Simulation summary

BaBi2Ga2O7 (space group C2)
functional: DFT (r2SCAN)
remark: signs depend on the cell's orientation
r22: 3.48 pm/V
r41: 1.50 pm/V
r43: 1.40 pm/V
r52: 1.32 pm/V
r32: 1.03 pm/V
r12: -0.91 pm/V

YAl2Ga2 (space group I4/mmm)
functional: MACE-MPA-0 (machine-learned potential)
cell volume per atom: 20 Å³ per atom

Nd2Ru5B4 (space group Fmmm)
functional: DFT (r2SCAN)
rigidity modulus: 77 GPa
Young's modulus E: 204 GPa

Mg4TeSe2S (space group Pmn21), temperature: 300
functional: Boltzmann equation in r²SCAN
average κL at 300 K (BTE, r2SCAN): 7.68 W/(m·K)
minimum over directions of the lattice thermal conductivity κl at 300 K from r2SCAN Boltzmann transport: 7.07 W/(m·K)
anisotropy factor κ_lat(max)/κ_lat(min) at T = 300 K from the BTE with the r2SCAN meta-GGA: 1.21
mean relative phonon linewidth at 300 K (r2SCAN): 0.9 %
fraction of the phonon thermal conductivity carried by interband tunneling at 300 K (r2SCAN BTE): 1.35 %

Fm-3m BaS(100) on P63/mmc SrAgP(10-12)
functional: r²SCAN+rVV10 with HSE06 band edges
valence band offset ΔEv (positive if lower in SrAgP): -2.84 eV
conduction band offset ΔEc (positive if lower in SrAgP): -0.72 eV

Ag2NiGeS4 (space group P1)
functional: DFT (r2SCAN)
C11: 76.2 GPa
C12: 59.8 GPa
C13: 56.7 GPa
C22: 85.7 GPa
C23: 58.4 GPa
C33: 77.5 GPa

Sr2AuCd3 (space group Imm2)
functional: DFT (PBEsol)
electronic DOS in a window of about ±0.2 eV centered on the Fermi energy: 0.683 states/eV per atom

MoF3 (space group R-3c)
functional: DFT (r2SCAN)
rigidity modulus: 19 GPa
Young's modulus E: 44 GPa